Compound; Symmetry; System; Method; Remark; Result
pseudobrookite-type iron dititanate; -; -; HSE; -; theoretical E_g 1.97 eV
Fe₃RuV₄; P4/mmm, No. 123; -; r²SCAN; -; "C11 272 GPa; C12 94.3 GPa; C13 109 GPa; C33 254 GPa; C44 95.8 GPa; C66 73.3 GPa"
CdNTi₂; P6₃/mmc, No. 194; spin-orbit: if heavy; phonons alone in r²SCAN, at 300 K; -; "phonon-limited electrical resistivity at 300 K 22.18 uOhm cm; r2SCAN electron mean free path at 300 K, including any spin-orbit correction 7.4 nm"
BiErO₉W₂; Pnma, No. 62; -; BLYP; 4f levels left out; theoretical E_g 2.89 eV
MnPd6Cu2; C2/m; -; r²SCAN; -; density of states at the Fermi level 0.59 per eV per atom
B2 MgTl; Pm3̄m, No. 221; -; r²SCAN; -; "avg. Bader vol. (Mg) 8.6 Å^3; avg. Bader vol. (Tl) 39.2 Å^3"
BaSrHfZrO6; P21; electrons; r²SCAN with spin–orbit coupling; -; "Seebeck coefficient at 300 K and a carrier concentration of 1e+18 cm⁻³ -482 μV/K; Seebeck coefficient at 300 K and a carrier concentration of 1e+19 cm⁻³ -291 μV/K; Seebeck coefficient at 300 K and a carrier concentration of 1e+20 cm⁻³ -139 μV/K; Seebeck coefficient at 300 K and a carrier concentration of 1e+21 cm⁻³ -53 μV/K"
C₁₄H₂₄Si₂; C2/m, No. 12; 2 GPa; HSE06+BSE; -; "E_b (lowest direct exciton) 2.078 eV; first bright exciton energy E_X 4.761 eV; real part of the complex refractive index at 589 nm with excitonic effects 1.825"
La5Sn2O12; C2/m; -; r²SCAN; -; total magnetic moment per atom 0.05 μB per atom
MoSi2-type OsAl₂ (001) covered by hexagonal Nb₃S₄ (101̄0); -; -; r²SCAN+rVV10; -; "shortest nearest-neighbour distance across the interface 2.34 Å; interfacial dipole energy 0.344 eV"
gallium vanadate; Pnc2, No. 30; -; r²SCAN; -; "E above hull 43 meV/atom; cohesive energy 5.43 eV/atom; ρ 5.24 g/cm^3"
KAgF4; I4/mcm; electrons; HSE06 with spin–orbit coupling; The electrons are so heavy that they may hop rather than move in bands, which the calculation assumes; "Seebeck coefficient at 900 K and a carrier concentration of 1e+18 cm⁻³ -831 μV/K; Seebeck coefficient at 900 K and a carrier concentration of 1e+19 cm⁻³ -633 μV/K; Seebeck coefficient at 900 K and a carrier concentration of 1e+20 cm⁻³ -434 μV/K; Seebeck coefficient at 900 K and a carrier concentration of 1e+21 cm⁻³ -233 μV/K"